Computed values

MgMnGaO4 (magnesium manganese gallium oxide) [P4122, tetragonal]; r2SCAN+U and HSE06; largest shear thickness coupling k2 0.0 %; largest clamped film e31f 0.00 C/m²; largest harvesting figure 0 GPa
KCoO2 (potassium cobalt oxide) [I-42d, tetragonal]; r2SCAN+U and HSE06; largest shear thickness coupling k2 23.5 %; largest clamped film e31f 2.42 C/m²; largest harvesting figure 19.9 GPa
CaNi(AsO4)(OH) [P212121]; r2SCAN+U and HSE06; largest shear thickness coupling k2 0.1 %; largest clamped film e31f 0.07 C/m²; largest harvesting figure 0.06 GPa
Li3PS4 [Pmn21]; DFT (r2SCAN); largest shear thickness coupling k2 4.5 %; largest clamped film e31f 0.30 C/m²; largest harvesting figure 1.6 GPa
HfNbO4 (hafnium niobium oxide) [I41md, tetragonal]; PBEsol+U; largest shear thickness coupling k2 0.1 %; largest clamped film e31f 0.13 C/m²; largest harvesting figure 0.1 GPa
La6Al2GeS14 [P3, trigonal]; DFT (r2SCAN); largest shear thickness coupling k2 3.8 %; largest clamped film e31f 0.69 C/m²; largest harvesting figure 2.9 GPa
Hf2Pd2GaBi [I-42d]; DFT (r2SCAN); largest shear thickness coupling k2 0.4 %; largest clamped film e31f 0.25 C/m²; largest harvesting figure 0.29 GPa
CaTeO3 [P21]; DFT (r2SCAN); largest shear thickness coupling k2 2.1 %; largest clamped film e31f 0.26 C/m²; largest harvesting figure 0.83 GPa
Ba2SnOF6 [Cc, monoclinic]; DFT (r2SCAN); largest shear thickness coupling k2 1.3 %; largest clamped film e31f 0.24 C/m²; largest harvesting figure 0.68 GPa
MgAlON [Pca21, orthorhombic]; DFT (r2SCAN); largest shear thickness coupling k2 13.5 %; largest clamped film e31f 1.28 C/m²; largest harvesting figure 20.6 GPa
Sr3P4 (strontium phosphide) [Fdd2, orthorhombic]; r2SCAN+rVV10 and r2SCAN; largest shear thickness coupling k2 0.1 %; largest clamped film e31f 0.13 C/m²; largest harvesting figure 0.1 GPa
Ba2MgAs2 (barium magnesium arsenide) [Cmc21, orthorhombic]; r2SCAN+rVV10 and r2SCAN; largest shear thickness coupling k2 5.7 %; largest clamped film e31f 0.54 C/m²; largest harvesting figure 2.1 GPa
RbLiCrO4 (rubidium lithium chromium oxide) [P63, hexagonal]; DFT (r2SCAN); largest shear thickness coupling k2 2.9 %; largest clamped film e31f 0.24 C/m²; largest harvesting figure 1.1 GPa
zinc-blende ZnSe; DFT (r2SCAN); largest shear thickness coupling k2 0.0 %; largest clamped film e31f 0.00 C/m²; largest harvesting figure 0 GPa
orthorhombic κ-Ga2O3; DFT (r2SCAN); largest shear thickness coupling k2 7.2 %; largest clamped film e31f 0.85 C/m²; largest harvesting figure 4.5 GPa
HgZnS2 [Pna21]; DFT (r2SCAN); largest shear thickness coupling k2 3.2 %; largest clamped film e31f 0.50 C/m²; largest harvesting figure 2.0 GPa
ScGaO3 (scandium gallium oxide) [P63cm, hexagonal]; DFT (r2SCAN); largest shear thickness coupling k2 0.5 %; largest clamped film e31f 0.29 C/m²; largest harvesting figure 0.7 GPa
MgIn2GeN4 [I-42m, tetragonal]; DFT (r2SCAN); largest shear thickness coupling k2 4.0 %; largest clamped film e31f 0.71 C/m²; largest harvesting figure 5.1 GPa
MgAl2SnO6 (magnesium aluminum tin oxide) [R3, rhombohedral]; DFT (r2SCAN); largest shear thickness coupling k2 2.4 %; largest clamped film e31f 0.33 C/m²; largest harvesting figure 1.2 GPa
AgZn2AlTe4 (silver zinc aluminum telluride) [I-42m, tetragonal]; r2SCAN+rVV10 and r2SCAN; largest shear thickness coupling k2 0.0 %; largest clamped film e31f 0.04 C/m²; largest harvesting figure 0 GPa
CrHPO3·2H2O [P212121, orthorhombic]; r2SCAN+U and HSE06; largest shear thickness coupling k2 1.4 %; largest clamped film e31f 0.24 C/m²; largest harvesting figure 1.1 GPa